{"compound": "NiSbSe", "space_group": "P213", "method": "r2SCAN", "resistivity at 300 K of a square wire 8 nm wide in r2SCAN [μΩ cm]": 71.5}